## Ba$_2$Au$_2$Bi (space group Immm, no. 71)
r2SCAN+rVV10 results
n(Bi 6p) per atom summed over filled states: 4.4
band center ε_6p − E$_F$ of occupied Bi states: -2.26 eV

## YMgAg6 (space group C2/m)
DFT-r2SCAN results
n(Y 4d) per atom summed over filled states: 2.3
band center ε_4d − E$_F$ of occupied Y states: -2.40 eV
n(Ag 4d) per atom summed over filled states: 9.8
band center ε_4d − E$_F$ of occupied Ag states: -5.05 eV